Computed values

Formula	Space group	measured	Theory	Remark	Result
film of tetragonal Zr2Si (001) on cubic TaN (100)	-	-	r²SCAN+rVV10	-	work of separation 3.07 J/m²; shortest distance across 2.26 Å; contact potential 0.993 eV
melt-quenched amorphous Ge0.18As0.28Se0.54	-	-	DFT (r2SCAN)	a learned potential made the glass	static dielectric constant 10.313
SiP2O7	C2/c, No. 15	SiP2O7 (cubic, Pa-3): highest zone-centre phonon = 1234 cm⁻¹ (polycrystal, Ag mode, Raman spectroscopy)	a learned potential, harmonic, on a structure that the potential relaxed and DFT didn't	-	lowest optical phonon at Γ (negative if imaginary) by a learned potential 139 cm⁻¹; highest phonon at Γ without the LO shift by a learned potential 1322 cm⁻¹; lowest phonon among the waves that double the cell (negative if imaginary) by a learned potential 102 cm⁻¹; most imaginary phonon (negative, or 0 if there is none) by a learned potential 0 cm⁻¹; top of the phonon spectrum by a learned potential 1360 cm⁻¹; mean phonon frequency by a learned potential 604 cm⁻¹
MgZrCu2	Fm-3m	-	DFT (r2SCAN)	-	elastic constant (C11) 160 GPa; elastic constant (C12) 84.7 GPa; elastic constant (C44) 68.0 GPa